We ran r2SCAN meta-GGA on barium strontium oxide (BaSr2O3) (P-3m1, No. 164) (absolute temperature 300 K) and found that its lattice thermal conductivity within one 100 nm grain (a) is 3.2 W/(m K), its lattice thermal conductivity within one 100 nm grain (b) is 3.2 W/(m K) and its lattice thermal conductivity within one 100 nm grain (c) is 2.6 W/(m K).

We ran r²SCAN+U shifted to the HSE06 gap on CoAs2Te2O10 (P-1, No. 2) and found that its refractive index at long wavelengths is 2.21, its electronic permittivity is 4.89, its refractive index at 589 nm is 2.29, its birefringence at long wavelengths is 0.216, its birefringence at 589 nm is 0.255 and its Abbe number is 20.

We ran r2SCAN meta-GGA on gadolinium erbium silver sulfide (GdErAg2S4) (Cmm2, No. 35) and found that its nearest neighbours (Ag–S) is 2.59 Å, its nearest neighbours (Er–S) is 2.73 Å and its nearest neighbours (Gd–S) is 2.78 Å.

When SrRh2InSn (P4/nmm) is calculated with r2SCAN meta-GGA, the electrons per atom (filled shells, Sn 5s) is 1.4, the band centre from the Fermi level (filled shells, Sn 5s) is -7.98 eV, the electrons per atom (filled shells, Sn 5p) is 2.8 and the band centre from the Fermi level (filled shells, Sn 5p) is -3.08 eV.